Computed values

formula  symmetry  functional  result
tetragonal Si12C13P  I-4  DFT (r2SCAN)  conventional cell volume (52 atoms) 532.0 Å³; volume per atom 10.23 Å³
monoclinic Bi2S3  P2_1/c  r²SCAN+D3(BJ)  conventional cell volume 508.5 Å³; number of formula units Z 4; volume per atom 25.43 Å³
tetragonal Ti2RuMo  P4/mmm  DFT-PBEsol  conventional cell volume (Z = 1) 58.81 Å³
orthorhombic Sr4V2O4(Se2O5)(SeO3)4  Fdd2  HSE06+D3  conventional cell volume 3815 Å³; number of formula units Z 8; volume per atom 14.45 Å³